DFT results

crystal, symmetry, system, method, V_RPBE [Å^3/atom], RPBE formation energy [eV/atom]
Mg6Rh, Cmcm, compare: elements, RPBE, 21.37, -0.191